Calculated properties

* SrPbZrNbO6 (space group I-4): MACE-MPA-0 (machine-learned potential) volume of the conventional unit cell (20 atoms) 282.9 Å³
* Ir2CoAl (space group P3m1): MACE-MPA-0 (machine-learned potential) volume of the conventional unit cell 54.18 Å³, number of atoms in the cell 4
* BaBiTe2F (space group C2/m): r2SCAN+D3(BJ) volume of the conventional unit cell (20 atoms) 636.0 Å³
* SrLa3Sc2Mg2Ge4H3 (space group P4/nmm): DFT (r2SCAN) volume of the conventional unit cell 625.5 Å³, number of formula units Z 2